Computed values

Calculations on V4SnC2Se (P-6m2) with r2SCAN yield a bulk elastic modulus of 154 GPa.

With r2SCAN, we obtain for Ti4MnMoNi2 (P4/mmm) a bulk elastic modulus of 176 GPa.